Calculated properties

- Si0.72Y0.28O0.78N0.72 glass: r2SCAN+rVV10 (remark: a learned potential made the glass) vibrational entropy at 300 K 1.71 k_B per atom, zero-point energy 96.1 meV atom⁻¹
- LaAu2GaGe in P4/nmm: DFT-r2SCAN E above hull 0.0 meV atom⁻¹, energy of cohesion 4.23 eV/atom, electronic DOS g(E_F) 0.34 per eV per atom, bare electronic specific heat coefficient γ 4.05 mJ/(mol K²), volumetric mass density 10.77 g/cm³, formation energy per atom including spin-orbit coupling -0.757 eV/atom
- orthorhombic bismuth metasilicate (Bi2SiO5) in Cmc2_1: r2SCAN, harmonic ω_upper/ω_lower of the lowest phonon gap (r2SCAN, 1 if none) 1.27, phonon zero-point energy computed with the r2SCAN functional 68.2 meV atom⁻¹, lattice vibrational entropy (r2SCAN, T = 298 K) 183.2 J/(mol K)
- cubic cesium cadmium trichloride (CsCdCl3): DFT-r2SCAN wavenumber of the lowest-lying optical phonon at the Brillouin zone centre (negative if imaginary) 53.32 cm-1, directionally averaged linear coefficient of thermal expansion (CTE) at 300 K 20.92 10⁻⁶/K, macroscopic Grüneisen parameter at 300 K 1.648, constant-pressure heat capacity at 300 K 124.65 J/(mol K), S(298.15 K) 225.70 J/(mol K)
- ordered Hf0.5Ti2.5In in I4/mmm: DFT-r2SCAN E above hull 79 meV atom⁻¹, energy of cohesion 4.44 eV/atom, electronic DOS g(E_F) 0.73 per eV per atom, bare electronic specific heat coefficient γ 6.84 mJ/(mol K²), volumetric mass density 7.10 g/cm³, formation energy per atom including spin-orbit coupling -0.120 eV/atom
- La2Ni2Si in Immm: r2SCAN+rVV10, harmonic ω_upper/ω_lower of the lowest phonon gap (r2SCAN, 1 if none) 1.04, phonon zero-point energy computed with the r2SCAN functional 24.8 meV atom⁻¹, lattice vibrational entropy (r2SCAN, T = 298 K) 201.0 J/(mol K)
- RuAl12 in Im-3: DFT-r2SCAN E above hull 5 meV atom⁻¹, energy of cohesion 3.98 eV/atom, electronic DOS g(E_F) 0.26 per eV per atom, bare electronic specific heat coefficient γ 7.9 mJ/(mol K²), volumetric mass density 3.39 g/cm³
- Hf6VSb2 in P-62m, +1.8% shear strain between [1-100] and [0001]: PBEsol+DMFT γ_el 19.179 mJ/(mol K²)
- Sc4Ru2Zn in R-3m: DFT-r2SCAN E above hull 108 meV atom⁻¹, energy of cohesion 4.74 eV/atom, electronic DOS g(E_F) 0.74 per eV per atom, bare electronic specific heat coefficient γ 12.25 mJ/(mol K²), volumetric mass density 5.66 g/cm³
- (HfO2)0.726(Sc2O3)0.274 glass: r2SCAN+rVV10 (remark: a learned potential made the glass) vibrational entropy at 300 K 2.31 k_B per atom, zero-point energy 68.1 meV atom⁻¹
- CaZnBi2 in I4/mmm: r2SCAN+rVV10 E above hull 44 meV atom⁻¹, energy of cohesion 2.71 eV/atom, electronic DOS g(E_F) 0.17 per eV per atom, bare electronic specific heat coefficient γ 1.56 mJ/(mol K²), volumetric mass density 8.02 g/cm³, formation energy per atom including spin-orbit coupling -0.442 eV/atom
- Pd2Ga3 in P6_3/mmc, lattice parameters set to Pd2Sn3 values: PBEsol+DMFT γ_el 4.515 mJ/(mol K²)
- Mn2VAl in Fm-3m: DFT-r2SCAN E above hull 0.0 meV atom⁻¹, energy of cohesion 4.04 eV/atom, electronic DOS g(E_F) 0.42 per eV per atom, bare electronic specific heat coefficient γ 3.96 mJ/(mol K²), volumetric mass density 5.62 g/cm³
- Ge8Te42Se50 glass (at.%): r2SCAN+rVV10 (remark: a learned potential made the glass) vibrational entropy at 300 K 5.62 k_B per atom, zero-point energy 21.4 meV atom⁻¹
- PbAg2S2 in P-3m1: DFT-PBEsol wavenumber of the lowest-lying optical phonon at the Brillouin zone centre (negative if imaginary) 51.07 cm-1, directionally averaged linear coefficient of thermal expansion (CTE) at 300 K 21.12 10⁻⁶/K, α_⊥c(300 K) 22.72 10⁻⁶/K, CTE ∥ c at 300 K 17.91 10⁻⁶/K, macroscopic Grüneisen parameter at 300 K 2.385, constant-pressure heat capacity at 300 K 125.85 J/(mol K)
- Mn5Pd6Zn in Immm: DFT-r2SCAN E above hull 5 meV atom⁻¹, energy of cohesion 4.07 eV/atom, electronic DOS g(E_F) 0.13 per eV per atom, bare electronic specific heat coefficient γ 3.6 mJ/(mol K²), volumetric mass density 9.28 g/cm³
- Sc4RuCu2In in R-3m: DFT-r2SCAN E above hull 30 meV atom⁻¹, energy of cohesion 4.51 eV/atom, electronic DOS g(E_F) 0.57 per eV per atom, bare electronic specific heat coefficient γ 10.72 mJ/(mol K²), volumetric mass density 5.97 g/cm³
- SiNCl in Pca21, element: N: a learned potential, harmonic, on a structure that the potential relaxed and DFT didn't first phononic band gap edge ratio from a machine-learned interatomic potential (upper/lower, 1 when there is no gap) 1.27, vibrational zero-point energy calculated with a machine learning force field 88.1 meV atom⁻¹, vibrational contribution to the entropy at T = 298 K (ML potential) 53.4 J/(mol K), average vibrational frequency of N from a machine-learning potential 697 cm-1
- Sc2Ni2Bi in P4/mbm: DFT-r2SCAN E above hull 145 meV atom⁻¹, energy of cohesion 4.42 eV/atom, electronic DOS g(E_F) 0.66 per eV per atom, bare electronic specific heat coefficient γ 7.75 mJ/(mol K²), volumetric mass density 7.86 g/cm³, formation energy per atom including spin-orbit coupling -0.462 eV/atom
- TaCuAu4 in P4/mmm: DFT-r2SCAN E above hull 2 meV atom⁻¹, energy of cohesion 4.33 eV/atom, electronic DOS g(E_F) 0.45 per eV per atom, bare electronic specific heat coefficient γ 6.42 mJ/(mol K²), volumetric mass density 17.34 g/cm³, formation energy per atom including spin-orbit coupling -0.084 eV/atom
- SrPtIn3 in Pnma: DFT-r2SCAN E above hull 30 meV atom⁻¹, energy of cohesion 3.59 eV/atom, electronic DOS g(E_F) 0.31 per eV per atom, bare electronic specific heat coefficient γ 3.65 mJ/(mol K²), volumetric mass density 8.36 g/cm³, formation energy per atom including spin-orbit coupling -0.651 eV/atom
- Cu2Zn3 in P-3m1: DFT-r2SCAN E above hull 85 meV atom⁻¹, energy of cohesion 2.48 eV/atom, electronic DOS g(E_F) 0.34 per eV per atom, bare electronic specific heat coefficient γ 4.00 mJ/(mol K²), volumetric mass density 7.59 g/cm³
- NbPt2 in Immm: PBEsol+DMFT γ_el 3.984 mJ/(mol K²)
- ZnInAlO4 in Cmcm: DFT-r2SCAN vibrational contribution to the entropy at 50 K 7.7 J/(mol K), vibrational contribution to the entropy at 100 K 30.8 J/(mol K), vibrational contribution to the entropy at 200 K 82.6 J/(mol K), vibrational contribution to the entropy at 298 K 128.1 J/(mol K), vibrational contribution to the entropy at 600 K 231.0 J/(mol K), vibrational contribution to the entropy at 1000 K 315.0 J/(mol K)
- (Al2O3)0.306(ZrO2)0.387(Ta2O5)0.169(Nb2O5)0.137 glass: r2SCAN+rVV10 (remark: a learned potential made the glass) vibrational entropy at 300 K 2.04 k_B per atom, zero-point energy 77.7 meV atom⁻¹
- YIr3Si2 in P6/mmm: DFT-r2SCAN E above hull 68 meV atom⁻¹, energy of cohesion 6.81 eV/atom, electronic DOS g(E_F) 0.30 per eV per atom, bare electronic specific heat coefficient γ 4.20 mJ/(mol K²), volumetric mass density 12.39 g/cm³, formation energy per atom including spin-orbit coupling -0.982 eV/atom
- diindium pentatelluride (In2Te5) in I4/m: r2SCAN+rVV10 vibrational contribution to the entropy at 50 K 69.3 J/(mol K), vibrational contribution to the entropy at 100 K 153.3 J/(mol K), vibrational contribution to the entropy at 200 K 262.5 J/(mol K), vibrational contribution to the entropy at 298 K 329.7 J/(mol K), vibrational contribution to the entropy at 600 K 450.1 J/(mol K), vibrational contribution to the entropy at 1000 K 539.0 J/(mol K)
- La3VSb5 in P6_3/mcm: PBEsol+DMFT γ_el 78.579 mJ/(mol K²)
- NaCrSeS in R3m: DFT-r2SCAN constant-volume heat capacity at 50 K 19.2 J/(mol K), constant-volume heat capacity at 100 K 54.8 J/(mol K), constant-volume heat capacity at 200 K 84.0 J/(mol K), constant-volume heat capacity at 298 K 92.0 J/(mol K), constant-volume heat capacity at 600 K 97.6 J/(mol K), constant-volume heat capacity at 1000 K 99.2 J/(mol K)
- Mg7Zn5 in C2/m: DFT-r2SCAN E above hull 62 meV atom⁻¹, energy of cohesion 1.65 eV/atom, electronic DOS g(E_F) 0.28 per eV per atom, bare electronic specific heat coefficient γ 7.9 mJ/(mol K²), volumetric mass density 3.74 g/cm³
- BaAg2IrBr8 in P-1: r2SCAN+rVV10 E above hull 49 meV atom⁻¹, energy of cohesion 3.21 eV/atom, electronic DOS g(E_F) 0.56 per eV per atom, bare electronic specific heat coefficient γ 15.7 mJ/(mol K²), volumetric mass density 5.79 g/cm³, formation energy per atom including spin-orbit coupling -0.874 eV/atom
- As7Se60S33 glass (at.%): r2SCAN+rVV10 (remark: a learned potential made the glass) vibrational entropy at 300 K 4.87 k_B per atom, zero-point energy 30.5 meV atom⁻¹